DFT results

PBEsol+DMFT predicts that a (111) slab of WMo (Fd-3m, cubic) (3.6 Å film) has an electronic specific heat coefficient of 15.720 mJ/(mol K²). PBEsol+DMFT predicts that gamma-Nb4N3 (I4/mmm, tetragonal) (-1.5% uniaxial strain along [110]) has an electronic specific heat coefficient of 7.630 mJ/(mol K²). PBEsol+DMFT gives HfV2C2 (Immm) an electronic specific heat coefficient of 4.290 mJ/(mol K²). PBEsol+DMFT predicts that C6H8Cl6Cu2N4 (P-1, triclinic) (-2.4% biaxial strain in the (001) plane) (remark: not the ground state) has an electronic specific heat coefficient of 31.51 mJ/(mol K²). PBEsol+DMFT gives Sr2RhAuC (P4/mmm, tetragonal) an electronic specific heat coefficient of 3.520 mJ/(mol K²). PBEsol+DMFT gives Hf2NbAl (Cmcm, orthorhombic) an electronic specific heat coefficient of 7.124 mJ/(mol K²). PBEsol+DMFT predicts that TiSi2S6 (P-31m, trigonal) has an electronic specific heat coefficient of 0.603 mJ/(mol K²). PBEsol+DMFT gives a (10-11) slab of Y4Ru2Ag (R-3m, rhombohedral) (8.2 Å film) an electronic specific heat coefficient of 12.236 mJ/(mol K²). PBEsol+DMFT gives Ru3Sb (P6_3/mmc, hexagonal) an electronic specific heat coefficient of 23.216 mJ/(mol K²). PBEsol+DMFT predicts that A15 Nb3Ir has an electronic specific heat coefficient of 8.224 mJ/(mol K²). PBEsol+DMFT predicts that CoPdNi6 (P-6m2) has an electronic specific heat coefficient of 198.48 mJ/(mol K²). PBEsol+DMFT gives LaCuO3 (R-3c) an electronic specific heat coefficient of 3.595 mJ/(mol K²).